1. ordered GaAs<sub>0.25</sub>Sb<sub>0.75</sub> (space group P-43m, no. 215): PET-OMat-S (machine-learned potential) unit cell volume 227.3 Å³, number of atoms in the cell 8
2. In<sub>6</sub>Ga (space group Pbcm, no. 57): DFT (r2SCAN) unit-cell volume 712.3 Å³, number of formula units Z 4
3. CdI<sub>2</sub> (space group P-3m1, no. 164): DFT (PBE) volume of the unit cell 126.7 Å³, number of formula units Z 1
4. Ag2InGaTe2Se2 (space group C2): r2SCAN+rVV10 conventional cell volume 460.8 Å³, number of formula units Z 2
5. V<sub>5</sub>ReSi<sub>2</sub> (space group P-4b2, no. 117): DFT (r2SCAN) unit-cell volume (32 atoms) 426.9 Å³
6. YPd<sub>2</sub>Al<sub>3</sub> (space group P6/mmm, no. 191): DFT (r2SCAN) volume of the conventional unit cell (6 atoms) 104.6 Å³
7. ZrSi<sub>3</sub>O<sub>8</sub> (space group C2/m, no. 12): rigid-ion Morse (force field) cell volume V 224.7 Å³, number of formula units Z 2
8. Al5As3Se3 (space group Pmm2): hybrid DFT (HSE06) cell volume V 266.1 Å³, number of atoms in the cell 11
9. Ti<sub>2</sub>NiAl<sub>8</sub> (space group P4/mmm, no. 123): DFT (r2SCAN) conventional cell volume 168.4 Å³, number of formula units Z 1
10. SrLaAuSTe<sub>2</sub> (space group Cmcm, no. 63): DFT (PBEsol) volume of the unit cell 669.8 Å³, number of atoms in the cell 24
11. Pb<sub>2</sub>BO<sub>3</sub>Br (space group P321, no. 150): SevenNet-0 (machine-learned potential) volume of the conventional unit cell 151.4 Å³, number of atoms in the cell 7, volume per atom 21.63 Å³
12. In<sub>2</sub>NAs (space group P3m1, no. 156): hybrid DFT (HSE06) unit cell volume 256.2 Å³, number of formula units Z 3
13. BaLa<sub>11</sub> (space group P-3m1, no. 164): r2SCAN+rVV10 cell volume V 459.7 Å³, number of formula units Z 1
14. CuNi3O6 (space group R3): DFT (r2SCAN) cell volume (hexagonal axes) 270.6 Å³, number of formula units Z 3
15. BaSrZrNbO<sub>6</sub> (space group F-43m, no. 216): PET-OMat-S (machine-learned potential) unit-cell volume 578.4 Å³, number of formula units Z 4, volume per atom 14.46 Å³
16. Ba8Y4CuW3O24 (space group I4/mmm): r2SCAN+U+rVV10 cell volume (Z = 2) 1186 Å³